First-principles data

Crystal, Space group, Method, Result
tetragonal AlPdNbTi, #99, r²SCAN, mean Bader charge (Ti) 0.99 e; mean Bader charge (Nb) -0.32 e; mean Bader charge (Pd) -1.57 e; mean Bader charge (Al) 0.90 e
Y3Cu, Cmcm, r²SCAN, mean Bader charge (Y) 0.79 e; mean Bader charge (Cu) -2.36 e
rhombohedral NpCe3Tl4S8, #166, r2SCAN+rVV10, mean Bader charge (Tl) 0.59 e; mean Bader charge (Ce) 1.86 e; mean Bader charge (Np) 1.89 e; mean Bader charge (S) -1.23 e
trigonal Sn7Hf10, #162, r²SCAN, mean Bader charge (Hf) 1.09 e; mean Bader charge (Sn) -1.56 e